Computed values

* V3Sb2S6 in P63/mcm: r2SCAN formation energy -0.85 eV atom⁻¹
* Na4AlInI6 in C2/m: r2SCAN+SOC formation energy -1.14 eV atom⁻¹